Calculated properties

CaIn₄La₅ (P4/mmm) by r2SCAN meta-GGA → average volume of calcium atoms by Bader partitioning 23.1 Å³, average volume of lanthanum atoms by Bader partitioning 31.0 Å³, average volume of indium atoms by Bader partitioning 36.9 Å³
Rb3HoSc2S6 (C2/m) by r2SCAN+rVV10 → average volume of rubidium atoms by Bader partitioning 26.1 Å³, average volume of holmium atoms by Bader partitioning 15.1 Å³, average volume of scandium atoms by Bader partitioning 10.4 Å³, average volume of sulfur atoms by Bader partitioning 30.7 Å³
Cu₂GdO₄Y (P3̄m1) by r2SCAN meta-GGA → average volume of gadolinium atoms by Bader partitioning 14.8 Å³, average volume of yttrium atoms by Bader partitioning 12.9 Å³, average volume of copper atoms by Bader partitioning 19.7 Å³, average volume of oxygen atoms by Bader partitioning 14.6 Å³
K₂S₃Sn₂ (I2₁3) by r2SCAN+rVV10 → average volume of potassium atoms by Bader partitioning 21.5 Å³, average volume of tin atoms by Bader partitioning 34.9 Å³, average volume of sulfur atoms by Bader partitioning 35.4 Å³
RhIn8Bi2 (Cm) by r2SCAN meta-GGA → average volume of rhodium atoms by Bader partitioning 21.0 Å³, average volume of indium atoms by Bader partitioning 25.0 Å³, average volume of bismuth atoms by Bader partitioning 34.1 Å³
Nb₂RuSi₂ (C2/m) by r2SCAN meta-GGA → average volume of niobium atoms by Bader partitioning 14.7 Å³, average volume of ruthenium atoms by Bader partitioning 17.6 Å³, average volume of silicon atoms by Bader partitioning 14.4 Å³
AgPt₂Sc₂ (P4/mbm) by r2SCAN meta-GGA → average volume of scandium atoms by Bader partitioning 10.4 Å³, average volume of platinum atoms by Bader partitioning 25.0 Å³, average volume of silver atoms by Bader partitioning 21.7 Å³
GaLaSi (P6₃/mmc) by r2SCAN meta-GGA → average volume of lanthanum atoms by Bader partitioning 23.5 Å³, average volume of gallium atoms by Bader partitioning 20.5 Å³, average volume of silicon atoms by Bader partitioning 23.4 Å³
AgSiF6 (P-1) by r2SCAN meta-GGA → average volume of silver atoms by Bader partitioning 15.2 Å³, average volume of silicon atoms by Bader partitioning 2.3 Å³, average volume of fluorine atoms by Bader partitioning 13.2 Å³
monoclinic HO₂Yb by r2SCAN meta-GGA → average volume of ytterbium atoms by Bader partitioning 12.2 Å³, average volume of oxygen atoms by Bader partitioning 13.7 Å³, average volume of hydrogen atoms by Bader partitioning 2.4 Å³
Cu₂O₄Zn (P3m1) by r2SCAN meta-GGA → average volume of copper atoms by Bader partitioning 8.0 Å³, average volume of zinc atoms by Bader partitioning 9.6 Å³, average volume of oxygen atoms by Bader partitioning 11.3 Å³
Ca₂GaZn₂ (Immm) by r2SCAN meta-GGA → average volume of calcium atoms by Bader partitioning 15.6 Å³, average volume of zinc atoms by Bader partitioning 25.1 Å³, average volume of gallium atoms by Bader partitioning 29.8 Å³
K₂NpRh₂S₆ (C2/m) by r2SCAN meta-GGA → average volume of potassium atoms by Bader partitioning 21.7 Å³, average volume of rhodium atoms by Bader partitioning 14.1 Å³, average volume of neptunium atoms by Bader partitioning 18.7 Å³, average volume of sulfur atoms by Bader partitioning 26.2 Å³
CoGe₂Sc₂ (C2/m) by r2SCAN meta-GGA → average volume of scandium atoms by Bader partitioning 11.7 Å³, average volume of cobalt atoms by Bader partitioning 15.6 Å³, average volume of germanium atoms by Bader partitioning 23.0 Å³
Ba₂Ge₃Mg₄Si (P4̄m2) by r2SCAN meta-GGA → average volume of barium atoms by Bader partitioning 28.0 Å³, average volume of magnesium atoms by Bader partitioning 7.5 Å³, average volume of germanium atoms by Bader partitioning 41.8 Å³, average volume of silicon atoms by Bader partitioning 34.7 Å³
CeNa₅O₄ (C2/m) by r2SCAN+U → average volume of sodium atoms by Bader partitioning 15.0 Å³, average volume of cerium atoms by Bader partitioning 16.2 Å³, average volume of oxygen atoms by Bader partitioning 19.8 Å³